DFT results

Formula & Symmetry & Method & Result & lab value \\
\hline
UNi2Si2 & P4/nmm & r2SCAN & ρ 9.22 g/cc; decomposition energy (negative if stable) -102 meV per atom; cohesive energy (E$_{coh}$) 5.52 eV/atom; DOS at the Fermi level 0.55 per eV per atom & - \\
ilmenite-type magnesium metagermanate & - & a calculation of effective masses (r2SCAN on HSE06's structure, without spin-orbit coupling) & hole effective mass in the lightest direction 2.95 m₀; largest principal effective mass of holes 4.94 m₀; energy separation between the highest and second-highest valence bands at the VBM k-point 0.13 eV; smallest vertical gap to the next band up among states near the conduction band edge 2.94 eV; minimum splitting between the top two valence bands near the VBM 0.01 eV & - \\
ordered Ge$_{0.5}$Si$_{0.5}$S$_{2}$ & I-4, no. 82 & r2SCAN & ρ 2.72 g/cc; decomposition energy (negative if stable) 9 meV per atom; cohesive energy (E$_{coh}$) 3.97 eV/atom & - \\
B8 magnesium telluride & - & HSE06 & theoretical minimum direct energy gap 2.75 eV; ρ 4.83 g/cc; decomposition energy (negative if stable) 51 meV per atom & MgTe (wurtzite, P63mc): density 3.85 g/cm³; MgTe (zincblende, F-43m): band gap 3.4 eV (direct, low temperature) \\